| crystal | symmetry | method | remark | result |
|---|---|---|---|---|
| trigonal ordered SnS<sub>1.2</sub>Te<sub>0.8</sub> | P3m1, trigonal | HSE06+D3(BJ) | - | density of states within about 0.4 eV of the Fermi level 0.164 states/eV per atom |
| Ti4Ru2CoCu | Amm2 | r²SCAN | - | density of states within about 0.2 eV of the Fermi level 0.660 states/eV per atom |
| orthorhombic CsSnI<sub>3</sub> | Cmcm, orthorhombic | r²SCAN | - | energy of formation -1.20 eV per atom |
| KHS | Pmm2 | rSCAN | doubtful | hole mass (harmonic mean over directions) 0.990 m_e |
| trigonal Ge<sub>2</sub>As<sub>2</sub>Te<sub>5</sub> | P-3m1, trigonal | rev-vdW-DF2 | - | net moment 0.00 μB per atom |
| C6H5Cl2NaO4S | P21/c | r2SCAN+SOC | - | valence spin splitting 0.00 meV; valence spin splitting coefficient α 0.00 eV Å; conduction spin splitting 0.00 meV; conduction spin splitting coefficient α 0.00 eV Å |
| rhombohedral Na<sub>2</sub>TlYI<sub>6</sub> | R3, rhombohedral | r2SCAN+rVV10 | - | mean Bader basin volume (Na) 10.2 Å³; mean Bader basin volume (Tl) 33.4 Å³; mean Bader basin volume (Y) 16.1 Å³; mean Bader basin volume (I) 54.2 Å³ |
| hexagonal Ca<sub>3</sub>Mg<sub>3</sub>Zn<sub>2</sub> | P-62m, hexagonal | r²SCAN | - | bulk modulus 32 GPa |